Br3 Mn1 Rb1 in Cmcm / r2SCAN+U / conventional cell volume (Z = 4) 604.0 Å³
Na7AgB4O10 in P1 / MACE-MPA-0 (machine-learned potential) / conventional cell volume (22 atoms) 267.1 Å³
GeSi2 in P-3m1 / PET-MAD-S 1.6 (machine-learned potential) / conventional cell volume 125.8 Å³ / number of atoms in the cell 6
Ag2 O4 V1 in C2/m / r2SCAN+U / conventional cell volume (28 atoms) 369.0 Å³
Ag1 Mg1 Sn2 Sr1 in I-4m2 / GGA-PBEsol / conventional cell volume (10 atoms) 257.4 Å³
Br1 Cl1 Cs1 Tl1 in P4mm / PET-OMAD-S (machine-learned potential) / conventional cell volume (4 atoms) 157.0 Å³
B2 Cr1 in P63/mmc / PET-OMat-S (machine-learned potential) / conventional cell volume (Z = 4) 94.23 Å³ / volume per atom 7.853 Å³
Al1 Cu1 Ta1 in Amm2 / r²SCAN / conventional cell volume (Z = 8) 344.4 Å³
As1 S2 in C2/m / rVV10 / conventional cell volume (12 atoms) 262.1 Å³
Pb3 S4 Sn1 in Amm2 / LDA / conventional cell volume (16 atoms) 386.8 Å³ / volume per atom 24.18 Å³
2H-GaSb / GGA-PBE / conventional cell volume (Z = 2) 120.1 Å³
TiO2-II / GGA-PBEsol (remark: doubtful: two programs disagree under PBEsol) / conventional cell volume 121.7 Å³ / number of formula units Z 4
PbVCSn in P3m1 / GGA-PBE / conventional cell volume (4 atoms) 84.55 Å³
Au1 Br5 Li4 in R3m / r2SCAN+D4 / conventional cell volume (hexagonal axes, 30 atoms) 765.0 Å³
I4 Rb2 Se1 in I4/mmm / optB88-vdW / conventional cell volume 638.4 Å³ / number of atoms in the cell 14
GeSi7 in R-3m / HSE06 / conventional cell volume (hexagonal axes) 519.2 Å³ / number of atoms in the cell 24
CsCl-type NbRu / GGA-PBEsol / conventional cell volume (Z = 1) 30.88 Å³ / volume per atom 15.44 Å³
Ba2 Bi1 La1 O6 in R-3 / MACE-MPA-0+D3(BJ) (machine-learned potential) / conventional cell volume (hexagonal axes, Z = 3) 517.3 Å³
As2 Ga2 Ge1 Li4 in I-4m2 / r²SCAN / conventional cell volume 319.3 Å³ / number of atoms in the cell 18
Al1 Ir4 Li1 O8 in F-43m / GGA-PBE / conventional cell volume 634.6 Å³ / number of atoms in the cell 56
As2 Se6 Sn1 Tl2 in P-3 / r2SCAN+rVV10 / conventional cell volume (Z = 1) 311.4 Å³
Ac2 Li1 O7 Si2 in P-421m / r²SCAN / conventional cell volume 345.4 Å³ / number of formula units Z 2 / volume per atom 14.39 Å³
Al1 Ga1 In2 O6 in Cm / GGA-PBE / conventional cell volume 240.5 Å³ / number of formula units Z 2 / volume per atom 12.03 Å³
Gd1 O4 Ru1 in C2/c / r²SCAN / conventional cell volume 294.7 Å³ / number of atoms in the cell 24
K2SnHfSe4 in Imma / GGA-PBEsol / conventional cell volume (32 atoms) 868.0 Å³
N1 Ti3 Zn1 in Pm-3m / MACE-MPA-0 (machine-learned potential) / conventional cell volume (Z = 1) 68.86 Å³
P2 Si1 Sr1 in P3m1 / r2SCAN+rVV10 / conventional cell volume (4 atoms) 104.6 Å³ / volume per atom 26.14 Å³
Cl2 La2 O7 Ti1 W1 in P42/m / r²SCAN / conventional cell volume (52 atoms) 857.0 Å³
Ba1 Ir2 P2 in P3221 / r²SCAN / conventional cell volume (15 atoms) 293.9 Å³
SnMoO5 in P21/c / r2SCAN+rVV10 / conventional cell volume (28 atoms) 336.3 Å³
Co5 Mg1 O28 P8 in P1 / r2SCAN+U / conventional cell volume (Z = 1) 489.7 Å³
Sc2Hf10Ga4C7Br in R-3m / r²SCAN / conventional cell volume (hexagonal axes) 1130 Å³ / number of atoms in the cell 72